At the HSE06+SOC level, hole transport in strontium titanium oxide (SrTi$_2$O$_5$) [Cmcm] shows a Seebeck coefficient at room temperature and a carrier concentration of 1e+18 cm⁻³ of 632 μV K⁻¹, a Seebeck coefficient at room temperature and a carrier concentration of 1e+19 cm⁻³ of 433 μV K⁻¹, a Seebeck coefficient at room temperature and a carrier concentration of 1e+20 cm⁻³ of 236 μV K⁻¹ and a Seebeck coefficient at room temperature and a carrier concentration of 1e+21 cm⁻³ of 63 μV K⁻¹.
According to HSE06+SOC, electrons in the conduction band of SrGe$_4$O$_9$ [P321] has a Seebeck coefficient at room temperature and a carrier concentration of 1e+18 cm⁻³ of -369 μV K⁻¹, a Seebeck coefficient at room temperature and a carrier concentration of 1e+19 cm⁻³ of -182 μV K⁻¹ and a Seebeck coefficient at room temperature and a carrier concentration of 1e+20 cm⁻³ of -52 μV K⁻¹.
According to r2SCAN+SOC, hole transport in NaCl-type TbN (remark: The undoped crystal's own electrons and holes change the coefficient by 10 μV/K or more up to 10¹⁹ per cm³ at 600 K and up to 10²⁰ at 900 K, and the second set's often at heavier doping and lower temperature too. Those values, of which some even have their sign reversed, hang on the gap, and on giving electrons and holes the same relaxation time. r2SCAN usually makes a gap too narrow. In the DFT code and without spin-orbit coupling, HSE06 gives these bands a gap of 0.79 eV) has a Seebeck coefficient at room temperature and a carrier concentration of 1e+18 cm⁻³ of 466 μV K⁻¹, a Seebeck coefficient at room temperature and a carrier concentration of 1e+19 cm⁻³ of 278 μV K⁻¹, a Seebeck coefficient at room temperature and a carrier concentration of 1e+20 cm⁻³ of 122 μV K⁻¹ and a Seebeck coefficient at room temperature and a carrier concentration of 1e+21 cm⁻³ of 61 μV K⁻¹.
At the HSE06+SOC level, electrons in the conduction band of rubidium zirconium fluoride (Rb$_2$ZrF$_6$) [P-3m1] (remark: The electrons are so heavy that they may hop rather than move in bands, which the calculation assumes) shows a Seebeck coefficient at room temperature and a carrier concentration of 1e+18 cm⁻³ of -702 μV K⁻¹, a Seebeck coefficient at room temperature and a carrier concentration of 1e+19 cm⁻³ of -505 μV K⁻¹, a Seebeck coefficient at room temperature and a carrier concentration of 1e+20 cm⁻³ of -312 μV K⁻¹ and a Seebeck coefficient at room temperature and a carrier concentration of 1e+21 cm⁻³ of -150 μV K⁻¹.
According to r2SCAN+SOC, electrons in the conduction band of magnesium cadmium zinc selenide (MgCdZn$_2$Se$_4$) [I-42m] has a Seebeck coefficient at room temperature and a carrier concentration of 1e+18 cm⁻³ of -253 μV K⁻¹, a Seebeck coefficient at room temperature and a carrier concentration of 1e+19 cm⁻³ of -93 μV K⁻¹ and a Seebeck coefficient at room temperature and a carrier concentration of 1e+20 cm⁻³ of -25 μV K⁻¹.
According to r2SCAN+SOC, electrons in the conduction band of lithium beryllium antimonide (LiBeSb) [P6$_3$mc] (remark: The undoped crystal's own electrons and holes change the coefficient by 10 μV/K or more up to 10¹⁸ per cm³ at 900 K, and the second set's often at heavier doping and lower temperature too. Those values hang on the gap, and on giving electrons and holes the same relaxation time. r2SCAN usually makes a gap too narrow. HSE06 gives these bands a gap of 1.12 eV) has a Seebeck coefficient at room temperature and a carrier concentration of 1e+18 cm⁻³ of -538 μV K⁻¹, a Seebeck coefficient at room temperature and a carrier concentration of 1e+19 cm⁻³ of -342 μV K⁻¹, a Seebeck coefficient at room temperature and a carrier concentration of 1e+20 cm⁻³ of -159 μV K⁻¹ and a Seebeck coefficient at room temperature and a carrier concentration of 1e+21 cm⁻³ of -60 μV K⁻¹.
At the HSE06+SOC level, hole transport in trirutile ZnTa$_2$O$_6$ shows a Seebeck coefficient at room temperature and a carrier concentration of 1e+18 cm⁻³ of 576 μV K⁻¹, a Seebeck coefficient at room temperature and a carrier concentration of 1e+19 cm⁻³ of 379 μV K⁻¹, a Seebeck coefficient at room temperature and a carrier concentration of 1e+20 cm⁻³ of 192 μV K⁻¹ and a Seebeck coefficient at room temperature and a carrier concentration of 1e+21 cm⁻³ of 68 μV K⁻¹.
At the r2SCAN+SOC level, holes in AgAlSnTe4 [I-4] (remark: The undoped crystal's own electrons and holes change the coefficient by 10 μV/K or more up to 10¹⁹ per cm³ at 900 K, and the second set's often at heavier doping and lower temperature too. Those values hang on the gap, and on giving electrons and holes the same relaxation time. r2SCAN usually makes a gap too narrow. HSE06 gives these bands a gap of 0.96 eV) shows a Seebeck coefficient at room temperature and a carrier concentration of 1e+18 cm⁻³ of 335 μV K⁻¹, a Seebeck coefficient at room temperature and a carrier concentration of 1e+19 cm⁻³ of 166 μV K⁻¹, a Seebeck coefficient at room temperature and a carrier concentration of 1e+20 cm⁻³ of 91 μV K⁻¹ and a Seebeck coefficient at room temperature and a carrier concentration of 1e+21 cm⁻³ of 52 μV K⁻¹.
At the r2SCAN+SOC level, hole transport in Ag$_3$NSeO$_3$ [R3c] (remark: The undoped crystal's own electrons and holes change the coefficient by 10 μV/K or more up to 10¹⁹ per cm³ at 900 K, and the second set's often at heavier doping and lower temperature too. Those values, of which some even have their sign reversed, hang on the gap, and on giving electrons and holes the same relaxation time. r2SCAN usually makes a gap too narrow. HSE06 gives these bands a gap of 1.84 eV) shows a Seebeck coefficient at room temperature and a carrier concentration of 1e+18 cm⁻³ of 724 μV K⁻¹, a Seebeck coefficient at room temperature and a carrier concentration of 1e+19 cm⁻³ of 525 μV K⁻¹, a Seebeck coefficient at room temperature and a carrier concentration of 1e+20 cm⁻³ of 328 μV K⁻¹ and a Seebeck coefficient at room temperature and a carrier concentration of 1e+21 cm⁻³ of 139 μV K⁻¹.
At the HSE06+SOC level, electrons in SrAg2O4 [I41/a] shows a Seebeck coefficient at room temperature and a carrier concentration of 1e+18 cm⁻³ of -626 μV K⁻¹, a Seebeck coefficient at room temperature and a carrier concentration of 1e+19 cm⁻³ of -428 μV K⁻¹, a Seebeck coefficient at room temperature and a carrier concentration of 1e+20 cm⁻³ of -232 μV K⁻¹ and a Seebeck coefficient at room temperature and a carrier concentration of 1e+21 cm⁻³ of -74 μV K⁻¹.
At the HSE06+SOC level, electrons in the conduction band of silver chromium oxide (Ag$_2$Cr$_2$O$_7$) [P-1] shows a Seebeck coefficient at room temperature and a carrier concentration of 1e+18 cm⁻³ of -722 μV K⁻¹, a Seebeck coefficient at room temperature and a carrier concentration of 1e+19 cm⁻³ of -524 μV K⁻¹, a Seebeck coefficient at room temperature and a carrier concentration of 1e+20 cm⁻³ of -326 μV K⁻¹ and a Seebeck coefficient at room temperature and a carrier concentration of 1e+21 cm⁻³ of -131 μV K⁻¹.
According to HSE06+SOC, hole transport in stannite Cu$_2$HgSiTe$_4$ has a Seebeck coefficient at room temperature and a carrier concentration of 1e+18 cm⁻³ of 430 μV K⁻¹, a Seebeck coefficient at room temperature and a carrier concentration of 1e+19 cm⁻³ of 238 μV K⁻¹, a Seebeck coefficient at room temperature and a carrier concentration of 1e+20 cm⁻³ of 84 μV K⁻¹ and a Seebeck coefficient at room temperature and a carrier concentration of 1e+21 cm⁻³ of 31 μV K⁻¹.
According to r2SCAN+SOC, electrons in the conduction band of cesium ytterbium chloride (Cs$_2$YbCl$_4$) [I4/mmm] (remark: The undoped crystal's own electrons and holes change the coefficient by 10 μV/K or more up to 10¹⁹ per cm³ at 600 K and up to 10²⁰ at 900 K, and the second set's often at heavier doping and lower temperature too. Those values hang on the gap, and on giving electrons and holes the same relaxation time. r2SCAN usually makes a gap too narrow) has a Seebeck coefficient at room temperature and a carrier concentration of 1e+18 cm⁻³ of -373 μV K⁻¹, a Seebeck coefficient at room temperature and a carrier concentration of 1e+19 cm⁻³ of -194 μV K⁻¹ and a Seebeck coefficient at room temperature and a carrier concentration of 1e+20 cm⁻³ of -60 μV K⁻¹.
At the r2SCAN+SOC level, electrons in AgAl3As2Se2 [P-4m2] shows a Seebeck coefficient at room temperature and a carrier concentration of 1e+18 cm⁻³ of -270 μV K⁻¹, a Seebeck coefficient at room temperature and a carrier concentration of 1e+19 cm⁻³ of -112 μV K⁻¹ and a Seebeck coefficient at room temperature and a carrier concentration of 1e+20 cm⁻³ of -73 μV K⁻¹.
At the HSE06+SOC level, hole transport in Y$_2$RhSbO$_7$ [Imma] shows a Seebeck coefficient at room temperature and a carrier concentration of 1e+18 cm⁻³ of 555 μV K⁻¹, a Seebeck coefficient at room temperature and a carrier concentration of 1e+19 cm⁻³ of 358 μV K⁻¹, a Seebeck coefficient at room temperature and a carrier concentration of 1e+20 cm⁻³ of 173 μV K⁻¹ and a Seebeck coefficient at room temperature and a carrier concentration of 1e+21 cm⁻³ of 50 μV K⁻¹.
According to HSE06+SOC, hole transport in silver scandium telluride (AgScTe$_2$) [P-3m1] has a Seebeck coefficient at room temperature and a carrier concentration of 1e+18 cm⁻³ of 298 μV K⁻¹, a Seebeck coefficient at room temperature and a carrier concentration of 1e+19 cm⁻³ of 126 μV K⁻¹ and a Seebeck coefficient at room temperature and a carrier concentration of 1e+20 cm⁻³ of 36 μV K⁻¹.
According to HSE06+SOC, hole transport in strontium hafnium oxide (SrHfO$_3$) [Cmcm] has a Seebeck coefficient at room temperature and a carrier concentration of 1e+18 cm⁻³ of 684 μV K⁻¹, a Seebeck coefficient at room temperature and a carrier concentration of 1e+19 cm⁻³ of 486 μV K⁻¹, a Seebeck coefficient at room temperature and a carrier concentration of 1e+20 cm⁻³ of 293 μV K⁻¹ and a Seebeck coefficient at room temperature and a carrier concentration of 1e+21 cm⁻³ of 135 μV K⁻¹.
According to HSE06+SOC, electrons in BiGa2OF7 [Imm2] has a Seebeck coefficient at room temperature and a carrier concentration of 1e+18 cm⁻³ of -668 μV K⁻¹, a Seebeck coefficient at room temperature and a carrier concentration of 1e+19 cm⁻³ of -470 μV K⁻¹, a Seebeck coefficient at room temperature and a carrier concentration of 1e+20 cm⁻³ of -278 μV K⁻¹ and a Seebeck coefficient at room temperature and a carrier concentration of 1e+21 cm⁻³ of -110 μV K⁻¹.
At the r2SCAN+SOC level, hole transport in Sr$_3$Se$_2$S [P-3m1] shows a Seebeck coefficient at room temperature and a carrier concentration of 1e+18 cm⁻³ of 488 μV K⁻¹, a Seebeck coefficient at room temperature and a carrier concentration of 1e+19 cm⁻³ of 298 μV K⁻¹, a Seebeck coefficient at room temperature and a carrier concentration of 1e+20 cm⁻³ of 140 μV K⁻¹ and a Seebeck coefficient at room temperature and a carrier concentration of 1e+21 cm⁻³ of 34 μV K⁻¹.
At the HSE06+SOC level, hole transport in platinum indium oxide (PtIn$_8$O$_8$) [Fm-3m] shows a Seebeck coefficient at room temperature and a carrier concentration of 1e+18 cm⁻³ of 764 μV K⁻¹, a Seebeck coefficient at room temperature and a carrier concentration of 1e+19 cm⁻³ of 566 μV K⁻¹, a Seebeck coefficient at room temperature and a carrier concentration of 1e+20 cm⁻³ of 368 μV K⁻¹ and a Seebeck coefficient at room temperature and a carrier concentration of 1e+21 cm⁻³ of 171 μV K⁻¹.
According to r2SCAN+SOC, hole transport in MgSn(SO$_4$)$_2$ [C2/m] has a Seebeck coefficient at room temperature and a carrier concentration of 1e+18 cm⁻³ of 662 μV K⁻¹, a Seebeck coefficient at room temperature and a carrier concentration of 1e+19 cm⁻³ of 464 μV K⁻¹, a Seebeck coefficient at room temperature and a carrier concentration of 1e+20 cm⁻³ of 270 μV K⁻¹ and a Seebeck coefficient at room temperature and a carrier concentration of 1e+21 cm⁻³ of 98 μV K⁻¹.
At the HSE06+SOC level, electrons in the conduction band of yttrium bismuth oxide (YBiO$_4$) [I4$_1$/a] shows a Seebeck coefficient at room temperature and a carrier concentration of 1e+18 cm⁻³ of -378 μV K⁻¹, a Seebeck coefficient at room temperature and a carrier concentration of 1e+19 cm⁻³ of -190 μV K⁻¹ and a Seebeck coefficient at room temperature and a carrier concentration of 1e+20 cm⁻³ of -59 μV K⁻¹.
At the r2SCAN+SOC level, electrons in the conduction band of C$_6$H$_4$Cu$_2$N$_4$S$_2$ [P2$_1$/c] (remark: The undoped crystal's own electrons and holes change the coefficient by 10 μV/K or more up to 10¹⁹ per cm³ at 900 K, and the second set's often at heavier doping and lower temperature too. Those values, of which some even have their sign reversed, hang on the gap, and on giving electrons and holes the same relaxation time. r2SCAN usually makes a gap too narrow. HSE06 gives these bands a gap of 2.05 eV; The electrons are so heavy that they may hop rather than move in bands, which the calculation assumes) shows a Seebeck coefficient at room temperature and a carrier concentration of 1e+18 cm⁻³ of -729 μV K⁻¹, a Seebeck coefficient at room temperature and a carrier concentration of 1e+19 cm⁻³ of -531 μV K⁻¹, a Seebeck coefficient at room temperature and a carrier concentration of 1e+20 cm⁻³ of -332 μV K⁻¹ and a Seebeck coefficient at room temperature and a carrier concentration of 1e+21 cm⁻³ of -131 μV K⁻¹.
According to HSE06+SOC, hole transport in ordered W$_{0.5}$Mo$_{0.5}$S$_2$ [Cmm2] has a Seebeck coefficient at room temperature and a carrier concentration of 1e+18 cm⁻³ of 450 μV K⁻¹, a Seebeck coefficient at room temperature and a carrier concentration of 1e+19 cm⁻³ of 256 μV K⁻¹, a Seebeck coefficient at room temperature and a carrier concentration of 1e+20 cm⁻³ of 94 μV K⁻¹ and a Seebeck coefficient at room temperature and a carrier concentration of 1e+21 cm⁻³ of 34 μV K⁻¹.